the Ca-Al-Pt-Pb compound CaAl2PtPb [Fmm2] was studied in rev-vdW-DF2, where its cell volume equals 447.8 Å³, its number of formula units Z equals 4 and its volume per atom equals 22.39 Å³.

Within DFT-r2SCAN, the barium calcium titanium oxide BaCaTi2O6 [P4/mmm] is found to have a cell volume of 121.3 Å³, a number of formula units Z of 1 and a volume per atom of 12.13 Å³.

ordered In0.5Al0.5Sb0.25As0.75 [Cm] was studied in PET-OMat-S (machine-learned potential), where its cell volume (16 atoms) equals 446.9 Å³.

the potassium gold copper selenide K2AuCuSe2 [C2/m] was studied in DFT-PBEsol, where its cell volume (12 atoms) equals 369.0 Å³.

cubic perovskite cesium cadmium fluoride was studied in DFT-PBE, where its cell volume equals 94.90 Å³, its number of formula units Z equals 1 and its volume per atom equals 18.98 Å³.

the lithium magnesium aluminum hydride LiMgAlH6 [P321] was studied in DFT-r2SCAN, where its cell volume (Z = 3) equals 237.9 Å³ and its volume per atom equals 8.810 Å³.

Ir2GeSi2 [I4/mmm] was studied in DFT-r2SCAN, where its cell volume equals 160.0 Å³, its number of formula units Z equals 2 and its volume per atom equals 16.00 Å³.

Rh2Zn5 [R-3m] was studied in DFT-r2SCAN, where its cell volume (hexagonal axes) equals 287.5 Å³ and its number of atoms in the cell equals 21.

NaInHfTeSe6 [C2] was studied in r2SCAN+rVV10, where its cell volume (Z = 2) equals 548.2 Å³.

Within SevenNet-l3i5 (machine-learned potential), orthorhombic nickel germanide is found to have a cell volume (Z = 4) of 108.7 Å³.

the cesium scandium thorium telluride CsSc2ThTe2 [Amm2] was studied in DFT-r2SCAN, where its cell volume (12 atoms) equals 377.8 Å³.

Within MS0, Ba2HgSe2F2 [P-4m2] is found to have a cell volume of 175.9 Å³, a number of formula units Z of 1 and a volume per atom of 25.13 Å³.

Within DFT-r2SCAN, AgSrAs [P4/nmm] is found to have a cell volume of 147.2 Å³ and a number of formula units Z of 2.

HgPdSi2 [Cmcm] was studied in optB88-vdW, where its cell volume (Z = 4) equals 295.9 Å³.

Within DFT-PBEsol, the scandium titanium oxide Sc2TiO [Cmmm] is found to have a cell volume (Z = 2) of 126.1 Å³.

Within MACE-MPA-0 (machine-learned potential), hafnium silicate [P6_3mc] is found to have a cell volume (12 atoms) of 281.1 Å³.

CrRu2Ga [Fm-3m] was studied in SevenNet-l3i5 (machine-learned potential), where its cell volume (Z = 4) equals 216.7 Å³.

Te3O4 [Pmmm] was studied in PBE+D3(BJ), where its cell volume equals 301.8 Å³, its number of formula units Z equals 2 and its volume per atom equals 21.55 Å³.

Within DFT-r2SCAN, ordered AlSb0.5As0.5 [P-4m2] is found to have a cell volume (4 atoms) of 104.3 Å³.

Within MACE-MPA-0 (machine-learned potential), LiLa2FeO6 [R-3] (remark: not the ground state) is found to have a cell volume (hexagonal axes, Z = 3) of 355.8 Å³.

Within DFT-r2SCAN, Pt3Cu5 [C2/m] is found to have a cell volume of 208.6 Å³, a number of formula units Z of 2 and a volume per atom of 13.04 Å³.

Within DFT-PBE, the titanium iron cobalt silicide TiFeCoSi [F-43m] is found to have a cell volume of 187.2 Å³ and a number of atoms in the cell of 16.

La3GaC [Pm-3m] was studied in PBEsol+U, where its cell volume (Z = 1) equals 132.9 Å³.

Within DFT-r2SCAN, MgCd2STe2 [C2] is found to have a cell volume of 334.0 Å³ and a number of atoms in the cell of 12.